Simulation summary

1. hexagonal Gd3Mg3In2Pb (P-62m): r²SCAN+rVV10 unit cell volume (9 atoms) 234.7 Å³, volume per atom 26.08 Å³
2. hexagonal HfTaAl (P63/mmc): LDA unit cell volume (Z = 2) 104.8 Å³
3. monoclinic Tl4CeS4 (C2/m): r²SCAN+rVV10 unit cell volume 500.4 Å³, number of atoms in the cell 18
4. monoclinic InSb2S4Cl (C2/m): AM05 unit cell volume 796.5 Å³, number of formula units Z 4